{"compound": "tetragonal CoRhAl2", "space_group": "No. 123", "method": "r²SCAN", "interband part of Im ε(ω) at a photon energy of 3 eV": 9.4, "interband part of Im ε(ω) at a photon energy of 5 eV": 6.7}
{"compound": "hexagonal ZrAgGa", "space_group": "No. 189", "method": "r²SCAN", "interband part of Im ε(ω) at a photon energy of 3 eV": 8.6, "interband part of Im ε(ω) at a photon energy of 5 eV": 8.2}
{"compound": "rhombohedral Sn4Bi3", "space_group": "No. 166", "method": "r²SCAN+rVV10", "interband part of Im ε(ω) at a photon energy of 3 eV": 2.0, "interband part of Im ε(ω) at a photon energy of 5 eV": 0.89}
{"compound": "FeCo4Zn", "space_group": "Cmmm", "method": "r²SCAN", "interband part of Im ε(ω) at a photon energy of 0.5 eV": 44, "interband part of Im ε(ω) at a photon energy of 0.75 eV": 28, "interband part of Im ε(ω) at a photon energy of 1 eV": 28, "interband part of Im ε(ω) at a photon energy of 1.25 eV": 19, "interband part of Im ε(ω) at a photon energy of 1.5 eV": 19, "interband part of Im ε(ω) at a photon energy of 2 eV": 19}